Simulation summary

When AlBNSb in P-6m2, No. 187 is calculated with rVV10 (remark: doubtful: it relaxed to a cell whose proportions differ from the given one's by over 8%), the unit cell volume is 72.78 Å³ and the number of formula units Z is 1.

When Rb2LiFeF6 in P-3m1, No. 164 is calculated with MACE-MPA-0+D3(BJ) (machine-learned potential), the unit cell volume is 164.3 Å³ and the number of formula units Z is 1.

When BaCuNiO3 in P-1, No. 2 is calculated with DFT-r2SCAN, the cell volume is 176.9 Å³ and the number of atoms in the cell is 12.

We ran DFT-r2SCAN on Lu2MgB4O10 in P2_1/c, No. 14 and found that its cell volume (Z = 2) is 298.5 Å³.

We ran DFT-r2SCAN on NiRhSe4 in P2_1/c, No. 14 and found that its unit cell volume is 218.4 Å³ and its number of atoms in the cell is 12.

We ran DFT-r2SCAN on ScBeZn in P-6m2, No. 187 and found that its unit cell volume is 46.23 Å³, its number of formula units Z is 1 and its volume per atom is 15.41 Å³.

We ran DFT-PBEsol on Ba4Si2N4Br2ICl in P1 and found that its conventional cell volume (14 atoms) is 378.4 Å³ and its volume per atom is 27.03 Å³.

When MnCrHfO7 in P-31c, No. 163 is calculated with r²SCAN+U+rVV10, the unit cell volume is 488.8 Å³, the number of formula units Z is 4 and the volume per atom is 12.22 Å³.

When BaCa2PbSe in P4/mmm, No. 123 is calculated with WC, the cell volume is 182.9 Å³ and the number of atoms in the cell is 5.

When RuAsP3 in P1 is calculated with r²SCAN+rVV10, the unit cell volume is 244.6 Å³, the number of atoms in the cell is 15 and the volume per atom is 16.31 Å³.

We ran PET-OMat-S (machine-learned potential) on ThCl4 in I41/amd and found that its cell volume is 569.6 Å³ and its number of formula units Z is 4.

We ran DFT-r2SCAN on PbSnSeTe in P2/m, No. 10 and found that its unit cell volume is 249.2 Å³ and its number of atoms in the cell is 8.

When MgAl2SiAs4 in P-42m, No. 111 is calculated with DFT-r2SCAN, the cell volume is 184.9 Å³ and the number of formula units Z is 1.

When RbTi3Bi3Te in R-3m, No. 166 is calculated with DFT-r2SCAN, the unit cell volume (hexagonal axes, Z = 6) is 1343 Å³ and the volume per atom is 27.97 Å³.

When CaAlGaPo4 in I222 is calculated with HISS, the cell volume is 477.8 Å³, the number of formula units Z is 2 and the volume per atom is 34.13 Å³.

When Zr2TiSiO8 in Imm2, No. 44 is calculated with DFT-r2SCAN, the volume of the conventional unit cell (Z = 2) is 262.6 Å³.

We ran r²SCAN+U on Na4Cu3FeO8 in P2/m, No. 10 and found that its volume of the unit cell (Z = 1) is 174.4 Å³.

We ran DFT-PBEsol on Tl2Ni3Se4 in Fmmm, No. 69 and found that its unit cell volume is 753.8 Å³, its number of atoms in the cell is 36 and its volume per atom is 20.94 Å³.

We ran DFT-PBEsol on Y4Ga3AlN8 in P3m1, No. 156 and found that its volume of the unit cell (16 atoms) is 230.1 Å³.

When sulvanite-type copper vanadium telluride is calculated with r²SCAN+rVV10, the conventional cell volume (8 atoms) is 199.8 Å³.

We ran DFT-PBE on magnesium antimonate in P-42_1m, No. 113 and found that its cell volume V is 216.2 Å³ and its number of atoms in the cell is 18.

When alpha-tungsten is calculated with AM05, the cell volume (2 atoms) is 31.37 Å³.

We ran PET-OMAD-S (machine-learned potential) on Zr4VN5 in R-3m, No. 166 and found that its unit cell volume (hexagonal axes) is 333.0 Å³, its number of formula units Z is 3 and its volume per atom is 11.10 Å³.

When TmH2Br in R-3m, No. 166 is calculated with r²SCAN+rVV10, the cell volume (hexagonal axes) is 354.5 Å³ and the number of formula units Z is 6.